First-principles data

PET-OMAD-S (machine-learned potential) predicts that ordered Sn₀.₆₂₅Si₀.₃₇₅ (P4̄3m) has a mean linear expansion coefficient α at room temperature of 2.773 10⁻⁶/K, a heat-capacity-weighted average of the mode Grüneisen parameters at room temperature of 0.325, an isobaric heat capacity C_p at room temperature of 23.02 J/(mol K) and a S(298.15 K) of 35.61 J/(mol K).